formula; symmetry; theory; result
tetragonal intermetallic PdCu3Zn4; P4/mmm; DFT (r2SCAN); "electric field gradient V_zz at Zn 1.05 ×10²¹ V/m²; asymmetry parameter of the electric field gradient at Zn 0.83; Zn NQCC (absolute value) 3.11 MHz; max. NQR freq. (Zn) 0.845 MHz"
Tl4La3PuS8; R-3m; r²SCAN+rVV10; "electric field gradient V_zz at La 6.05 ×10²¹ V/m²; asymmetry parameter of the electric field gradient at La 0.20; La NQCC (absolute value) 30.1 MHz; max. NQR freq. (La) 6.43 MHz"
La2Ni5Cu12; R-3m; DFT (r2SCAN); "electric field gradient V_zz at La 1.87 ×10²¹ V/m²; asymmetry parameter of the electric field gradient at La 0.00; La NQCC (absolute value) 9.32 MHz; max. NQR freq. (La) 2.00 MHz"
orthorhombic rubidium vanadium sulfide Rb2VS3; Cmcm; r²SCAN+rVV10; "electric field gradient V_zz at Rb -4.02 ×10²¹ V/m²; asymmetry parameter of the electric field gradient at Rb 0.92; Rb NQCC (absolute value) 13.0 MHz; max. NQR freq. (Rb) 7.36 MHz; electric field gradient V_zz at V 8.37 ×10²¹ V/m²; asymmetry parameter of the electric field gradient at V 0.00"
monoclinic barium manganese iron fluoride BaMnFeF7; C2/c; r²SCAN+U; "electric field gradient V_zz at Ba 4.00 ×10²¹ V/m²; asymmetry parameter of the electric field gradient at Ba 0.35; Ba NQCC (absolute value) 22.8 MHz; max. NQR freq. (Ba) 11.6 MHz; electric field gradient V_zz at Fe -2.10 ×10²¹ V/m²; asymmetry parameter of the electric field gradient at Fe 0.87"
triclinic C10H8Cl3NOS; P-1; r²SCAN+rVV10; "electric field gradient V_zz at O -14.6 ×10²¹ V/m²; asymmetry parameter of the electric field gradient at O 0.20; O NQCC (absolute value) 9.05 MHz; max. NQR freq. (O) 2.70 MHz; electric field gradient V_zz at N -9.31 ×10²¹ V/m²; asymmetry parameter of the electric field gradient at N 0.17"
trigonal MgN2O6; P-3m1; r²SCAN+rVV10; "electric field gradient V_zz at Mg 0.78 ×10²¹ V/m²; asymmetry parameter of the electric field gradient at Mg 0.00; Mg NQCC (absolute value) 3.74 MHz; max. NQR freq. (Mg) 1.12 MHz; electric field gradient V_zz at N -0.55 ×10²¹ V/m²; asymmetry parameter of the electric field gradient at N 0.00"
pyroxene CoSrGe2O6; -; r²SCAN+U; "electric field gradient V_zz at Sr 7.44 ×10²¹ V/m²; asymmetry parameter of the electric field gradient at Sr 0.12; Sr NQCC (absolute value) 54.9 MHz; max. NQR freq. (Sr) 9.13 MHz; electric field gradient V_zz at Co 9.73 ×10²¹ V/m²; asymmetry parameter of the electric field gradient at Co 0.31"